Computed values

[DFT (r2SCAN)] strontium plutonium hydride (SrPu2H8) (C2/m, #12): hole effective mass m_h* at 8° from [001] = 7.5 m_e, hole effective mass along the b axis = 27 m_e, hole effective mass at 8 degrees from the direction perpendicular to the bc plane = 40 m_e